Calculated properties

rhombohedral HoMo6Se8 (space group R-3) by r2SCAN+rVV10 -> Drude plasma energy (maximum over directions) 1.88 eV, ωp,max/ωp,mid 2.1
hexagonal Cs2Pd3Bi3 (space group P-6m2) by r2SCAN+rVV10 -> Drude plasma energy (maximum over directions) 4.21 eV, ωp,max/ωp,mid 3.1
tetragonal Cs3PtGe4 (space group P4_2/mcm) by r2SCAN+rVV10 -> Drude plasma energy (maximum over directions) 3.90 eV, ωp,max/ωp,mid 9.1